Computed values

crystal & space group & method & remark & result \\
\hline
Ag1 Cs2 F6 Sc1 & #225 & r²SCAN & - & net magnetic moment 0.00 μB per formula unit \\
Co4 Ir3 & #166 & LDA & other calculations of this phase find no net moment & magnetic moment 6.47 μB/formula unit \\
B2 CoFe & - & PBEsol & - & magnetic moment 4.52 μB/formula unit \\
B6 Cd1 O18 Sr6 Zr1 & #148 & r²SCAN & - & net magnetic moment 0.00 μB/formula unit \\